SrPt2Zn2 in I4/mmm was studied in phonons alone in r2SCAN, at 300 K, where its electron λ_mfp (300 K, r2SCAN) equals 13.9 nm.
Within phonons alone in r2SCAN, at 300 K, LiPd2Ag2 in R-3m is found to have an electron λ_mfp (300 K, r2SCAN) of 34.9 nm.
Within phonons alone in r2SCAN, at 300 K, ZrTa2Tc2Ru in Cmmm is found to have an electron λ_mfp (300 K, r2SCAN) of 36.0 nm.
Within phonons alone in r2SCAN, at 300 K, LiB in P63/mmc is found to have an electron λ_mfp (300 K, r2SCAN) of 16.5 nm.
Within phonons alone in r2SCAN, at 300 K, LaZn2Ga2 in I4/mmm is found to have an electron λ_mfp (300 K, r2SCAN) of 13.1 nm.
ScSe in P63/mmc was studied in phonons alone in r2SCAN, at 300 K, where its electron λ_mfp (300 K, r2SCAN) equals 5.1 nm.
Within phonons alone in r2SCAN, at 300 K, Li3Pd in Fm-3m is found to have an electron λ_mfp (300 K, r2SCAN) of 12.8 nm.
NiPtZn2 in I4/mmm was studied in phonons alone in r2SCAN, at 300 K, where its electron λ_mfp (300 K, r2SCAN) equals 28.6 nm.
Sc2H2S in P63/mmc was studied in phonons alone in r2SCAN, at 300 K, where its electron λ_mfp (300 K, r2SCAN) equals 10.2 nm.
Ti2SbS in P63/mmc was studied in phonons alone in r2SCAN, at 300 K, where its electron λ_mfp (300 K, r2SCAN) equals 5.2 nm.
Within phonons alone in r2SCAN, at 300 K, SrPd3In2 in P6mm is found to have an electron λ_mfp (300 K, r2SCAN) of 22.1 nm.
Within phonons alone in r2SCAN, at 300 K, Rb6CdP in P3m1 is found to have an electron λ_mfp (300 K, r2SCAN) of 41.3 nm.